DFT-LDA predicts that thallium yttrium telluride (TlYTe2) (I4/mcm) has a volume of the conventional unit cell (16 atoms) of 486.8 Å³. revPBE+D3(BJ) predicts that sodium indium selenide (NaInSe2) (R-3m) has a unit cell volume (hexagonal axes, 12 atoms) of 283.2 Å³. r2SCAN+SOC gives calcium scandium copper germanide (CaScCu2Ge2) (P-3m1) a conventional cell volume (Z = 1) of 109.1 Å³. DFT (PBE) predicts that Cd4ZnS2Te3 (R3m) has a unit cell volume (hexagonal axes) of 919.1 Å³ and a number of formula units Z of 3. vdW-DF-C09 gives CuCoOSe (R3m) a unit-cell volume (hexagonal axes) of 167.0 Å³ and a number of formula units Z of 3. r2SCAN meta-GGA predicts that PaCu2Ge2 (C2/m) has a unit cell volume (10 atoms) of 169.2 Å³. EAM (force field) predicts that intermetallic Ag3Fe (Fm-3m) has a unit-cell volume of 255.9 Å³, a number of atoms in the cell of 16 and a volume per atom of 16.00 Å³. HSE06+D3(BJ) predicts that bismuth indium sulfide (Bi3InS6) (R3m) has a conventional cell volume (hexagonal axes) of 716.0 Å³, a number of formula units Z of 3 and a volume per atom of 23.87 Å³. DFT (PBE) gives Ca2MgMoO6 (I4/m) a cell volume V of 236.7 Å³, a number of atoms in the cell of 20 and a volume per atom of 11.84 Å³. SevenNet-l3i5 (machine-learned potential) predicts that lithium strontium oxide (Li2SrO2) (P-3m1) has a cell volume of 61.87 Å³ and a number of formula units Z of 1. PET-MAD-S 1.6 (machine-learned potential) predicts that CdZn4S4Se (R3m) has a conventional cell volume (hexagonal axes, 30 atoms) of 639.0 Å³. r2SCAN+rVV10 predicts that cesium gold phosphide (CsAu2P) (P4/nmm) has a conventional cell volume of 227.3 Å³, a number of atoms in the cell of 8 and a volume per atom of 28.41 Å³. MACE-MPA-0 (machine-learned potential) gives CaZnAsBr (R3m) (remark: doubtful: it relaxed to a cell whose proportions differ from the given one's by over 8%) a cell volume (hexagonal axes) of 413.1 Å³, a number of atoms in the cell of 12 and a volume per atom of 34.42 Å³. HISS gives Ag4SrP2 (R-3m) a volume of the unit cell (hexagonal axes) of 418.4 Å³ and a number of atoms in the cell of 21. PET-OMat-S (machine-learned potential) gives NbZrSi2O8 (I-4m2) a cell volume of 266.5 Å³ and a number of formula units Z of 2. DFT (PBEsol) predicts that silver subfluoride (Ag2F) (P-3m1) has a unit cell volume (3 atoms) of 43.01 Å³. r2SCAN+D4 predicts that B2 TiFe has a cell volume of 25.22 Å³, a number of atoms in the cell of 2 and a volume per atom of 12.61 Å³. SCAN predicts that SrGeH6 (R-3m) has a unit-cell volume (hexagonal axes, 24 atoms) of 243.3 Å³. r2SCAN meta-GGA predicts that barium silver fluoride (BaAgF6) (P-1) has a unit cell volume (8 atoms) of 115.4 Å³. r2SCAN+rVV10 predicts that NaBP2O7 (Aem2) has a unit cell volume (Z = 12) of 1830 Å³ and a volume per atom of 13.86 Å³. r2SCAN meta-GGA gives calcium palladium arsenide (Ca5Pd2As) (I4/mcm) a unit-cell volume (32 atoms) of 839.4 Å³. r2SCAN meta-GGA predicts that TaAl5 (P6322) has a unit cell volume of 190.9 Å³ and a number of formula units Z of 2. HSE06 hybrid DFT gives barium copper silicide (BaCu2Si) (C2/m) a volume of the unit cell (Z = 2) of 173.4 Å³. MACE-MPA-0 (machine-learned potential) gives Hf3RhCoCuAl3 (P-6) a unit cell volume of 145.7 Å³, a number of atoms in the cell of 9 and a volume per atom of 16.19 Å³. r2SCAN+rVV10 gives titanium nickel arsenide (TiNiAs2) (P-3m1) a cell volume V of 61.56 Å³, a number of atoms in the cell of 4 and a volume per atom of 15.39 Å³. DFT (PBEsol) predicts that L12 Fe3Ga has a volume of the unit cell (Z = 1) of 46.57 Å³. HSEsol predicts that zinc beryllium oxide (ZnBeO2) (Pna2_1) has a volume of the unit cell of 141.0 Å³ and a number of formula units Z of 4. MACE-MPA-0 (machine-learned potential) predicts that intermetallic VW3 (Fm-3m) has a unit cell volume of 247.7 Å³ and a number of formula units Z of 4. r2SCAN meta-GGA gives Sr2MnZn2As2O2 (I4/mmm) a volume of the conventional unit cell of 317.9 Å³, a number of formula units Z of 2 and a volume per atom of 17.66 Å³. PET-MAD-S 1.6 (machine-learned potential) gives SiIn (I-4m2) a conventional cell volume of 84.42 Å³ and a number of formula units Z of 2. PET-OMat-S (machine-learned potential) gives Ni2CuAl (P4/mmm) a volume of the conventional unit cell of 46.05 Å³ and a number of atoms in the cell of 4. vdW-DF-cx predicts that Sb4(TeO4)(PO4)3 (Cm) has a conventional cell volume of 690.2 Å³, a number of formula units Z of 2 and a volume per atom of 14.38 Å³.